trigonal ScLiS₂ in P3̄m1 by OFR2 -> unit cell volume 70.44 Å³, number of formula units Z 1, volume per atom 17.61 Å³
2H-SiC by rev-vdW-DF2 -> unit cell volume (4 atoms) 41.90 Å³, volume per atom 10.47 Å³
zincochromite (Cr₂ZnO₄) by r²SCAN+rVV10 -> unit cell volume (Z = 8) 570.6 Å³, volume per atom 10.19 Å³
trigonal AlAgTi₂ in P3m1 by PET-MAD-S 1.6 (machine-learned potential) -> unit cell volume (Z = 1) 67.66 Å³, volume per atom 16.91 Å³
tetragonal InSrP in P4/nmm by PET-MAD-S 1.6 (machine-learned potential) -> unit cell volume (6 atoms) 175.0 Å³
cubic Hf₂CdSrO₆ in Fm3̄m by DFT (PBEsol) -> unit cell volume 541.7 Å³, number of formula units Z 4, volume per atom 13.54 Å³
orthorhombic AlAuEu in Pnma by DFT (r2SCAN) -> unit cell volume 268.2 Å³, number of atoms in the cell 12
MoAl2 in Cmcm by DFT (r2SCAN) -> unit cell volume 180.2 Å³, number of formula units Z 4
monoclinic SnYSr₂N₃ in P2₁/m by DFT (r2SCAN) -> unit cell volume 268.4 Å³, number of atoms in the cell 14, volume per atom 19.17 Å³
orthorhombic GaRuLa in Pnma by DFT (r2SCAN) -> unit cell volume (12 atoms) 247.4 Å³
monoclinic Al₃Zn₃SbAs₂Se₃ in Cm by r²SCAN+D3(BJ)-ATM -> unit cell volume (Z = 2) 566.1 Å³
cubic Mg₃₂C₁₅As in Im3̄m by r²SCANh -> unit cell volume (Z = 2) 1310 Å³, volume per atom 13.65 Å³
tetragonal AgPt in P4/mmm by PET-OMat-S (machine-learned potential) -> unit cell volume 99.17 Å³, number of formula units Z 3
cubic CuPdLi₂H₆ in Fm3̄m by DFT (PBEsol) -> unit cell volume (40 atoms) 315.6 Å³
rocksalt LaS in Fm3̄m by DFT (r2SCAN) -> unit cell volume 204.0 Å³, number of formula units Z 4, volume per atom 25.50 Å³
Ni3Zn2P in R-3m by DFT (r2SCAN) -> unit cell volume (hexagonal axes, Z = 3) 212.4 Å³
orthorhombic Nb₄TaP₅ in Amm2 by DFT (PBEsol) -> unit cell volume 311.2 Å³, number of formula units Z 2
gray selenium (Se) by PBE+D3(BJ) -> unit cell volume 73.33 Å³, number of atoms in the cell 3
orthorhombic SnPdSe in Pca2₁ by DFT (r2SCAN) -> unit cell volume (12 atoms) 253.6 Å³, volume per atom 21.13 Å³
MgO2 in Pa-3 by DFT (PBEsol) -> unit cell volume 113.1 Å³, number of atoms in the cell 12
H2PtO2 in P-3m1 by DFT (LDA) -> unit cell volume 40.32 Å³, number of formula units Z 1
tetragonal AgPdTa in I4mm by DFT (r2SCAN) -> unit cell volume 98.52 Å³, number of formula units Z 2
tetragonal ordered CdTe₀.₅S₀.₅ in P4̄m2 by DFT (r2SCAN) -> unit cell volume (4 atoms) 119.9 Å³
trigonal LaCuS₂O₈ in P3̄m1 by DFT (r2SCAN) -> unit cell volume 163.6 Å³, number of atoms in the cell 12